Simulation summary

Q: What does r2SCAN+rVV10 give for BaInSb (#62)?
A: The total magnetic moment per atom is 0.00 μ_B/atom.